First-principles data

LDA (VWN) gives ScLaInSn (#216) a calculated electronic band gap of 0.00 eV. HISS gives NbV2In3 (#12) a calculated electronic band gap of 0.00 eV. HISS gives C15 HfCr2 a calculated electronic band gap of 0.00 eV. hybrid DFT (HSE06) gives TaTi2Mo13 (#123) a calculated electronic band gap of 0.00 eV. hybrid DFT (HSE06) gives Ca3B2S6 (#15) a calculated electronic band gap of 3.18 eV. MS2 gives InF3 (R-3c) a calculated electronic band gap of 4.45 eV. When it is measured, the band gap is 8.2 eV. hybrid DFT (HSE06) gives K3Y3SnS8 (#166) a calculated electronic band gap of 1.68 eV. hybrid DFT (HSE06) gives Sr3LaNb3O12 (R3) a calculated electronic band gap of 4.73 eV. HLE17 gives HfVO4 (#129) a calculated electronic band gap of 0.00 eV. r²SCAN+D4 gives ordered ZnSe0.5S0.5 (#115) a calculated electronic band gap of 2.21 eV. r²SCAN+U gives MnFe2F8 (#65) a calculated electronic band gap of 1.31 eV. r²SCAN50 gives Lu6O6SeS2 (#162) a calculated electronic band gap of 6.34 eV.